Compound, Space group, Method, Average ħω_LO [meV]
HfFeIrAl, F-43m, r²SCAN, 33
Ag2CdSiSe3S, "Cm, No. 8", r2SCAN+rVV10 and r2SCAN, 24
Ba2SnO2Se2, I4/mmm, r²SCAN, 37
LiH, Fm-3m, r²SCAN, 139